DFT results

Y₆ScS₈ [Fm3̄m, No. 225] was studied in r2SCAN with the coupling to phonons, where its Sommerfeld coefficient γ in r2SCAN, with any correction for spin-orbit coupling equals 16.46 mJ/(mol K²).
Within r2SCAN with the coupling to phonons, LaScSi₃ [Cmcm, No. 63] is found to have a Sommerfeld coefficient γ in r2SCAN, with any correction for spin-orbit coupling of 6.29 mJ/(mol K²).
Within r2SCAN with the coupling to phonons, CaAl₃ [P6₃/mmc, No. 194] (spin-orbit: if heavy) is found to have a Sommerfeld coefficient γ in r2SCAN, with any correction for spin-orbit coupling of 6.76 mJ/(mol K²).
Within r2SCAN with the coupling to phonons, Sc₂ZrN₃ [P3̄m1, No. 164] (spin-orbit: if heavy) is found to have a Sommerfeld coefficient γ in r2SCAN, with any correction for spin-orbit coupling of 3.16 mJ/(mol K²).
Within Eliashberg theory (on r2SCAN's linear response, with PBEsol's spin-orbit correction), L12 ScIr₃ [Pm3̄m, No. 221] is found to have a Sommerfeld coefficient γ in r2SCAN, with any correction for spin-orbit coupling of 20.17 mJ/(mol K²), a superconducting temperature by anisotropic Eliashberg theory in r2SCAN, with any correction for spin-orbit coupling of 6.5 K, an electron-phonon coupling λ of 0.83, a superconducting temperature by isotropic Eliashberg theory of 6.8 K, a spread of the superconducting gap over the Fermi surface in r2SCAN, with any correction for spin-orbit coupling of 31 % and a London penetration depth without defects in r2SCAN, with any correction for spin-orbit coupling of 48 nm.
HfZrC [C2/m, No. 12] was studied in Eliashberg theory (on r2SCAN's linear response, with PBEsol's spin-orbit correction), where its Sommerfeld coefficient γ in r2SCAN, with any correction for spin-orbit coupling equals 5.93 mJ/(mol K²), its superconducting temperature by anisotropic Eliashberg theory in r2SCAN, with any correction for spin-orbit coupling equals 1.1 K, its electron-phonon coupling λ equals 0.45, its superconducting temperature by isotropic Eliashberg theory in r2SCAN, with any correction for spin-orbit coupling equals 0.8 K, its London penetration depth without defects in r2SCAN, with any correction for spin-orbit coupling equals 62 nm and its coherence length without defects in r2SCAN, with any correction for spin-orbit coupling equals 510 nm.
NaZnGa [Imm2, No. 44] was studied in r2SCAN with the coupling to phonons, where its Sommerfeld coefficient γ in r2SCAN, with any correction for spin-orbit coupling equals 2.56 mJ/(mol K²).
Within r2SCAN with the coupling to phonons, Ni2CuSi4 [R-3m] is found to have a Sommerfeld coefficient γ in r2SCAN, with any correction for spin-orbit coupling of 5.07 mJ/(mol K²).
Within Eliashberg theory (on r2SCAN's linear response, with PBEsol's spin-orbit correction), Pt3Te8 [R-3] is found to have a Sommerfeld coefficient γ in r2SCAN, with any correction for spin-orbit coupling of 11.35 mJ/(mol K²), a superconducting temperature by anisotropic Eliashberg theory in r2SCAN, with any correction for spin-orbit coupling of 1.1 K, an electron-phonon coupling λ of 0.52, a superconducting temperature by isotropic Eliashberg theory of 0.8 K, a London penetration depth without defects in r2SCAN, with any correction for spin-orbit coupling of 156 nm and a coherence length without defects in r2SCAN, with any correction for spin-orbit coupling of 316 nm.
Ni₂AgSi₄ [R3̄m, No. 166] was studied in r2SCAN with the coupling to phonons, where its Sommerfeld coefficient γ in r2SCAN, with any correction for spin-orbit coupling equals 4.60 mJ/(mol K²).
Sc3PdGa3 [C2/m] was studied in r2SCAN with the coupling to phonons, where its Sommerfeld coefficient γ in r2SCAN, with any correction for spin-orbit coupling equals 10.15 mJ/(mol K²).
Within r2SCAN with the coupling to phonons, HoRhGe [Pnma, No. 62] is found to have a Sommerfeld coefficient γ in r2SCAN, with any correction for spin-orbit coupling of 3.75 mJ/(mol K²).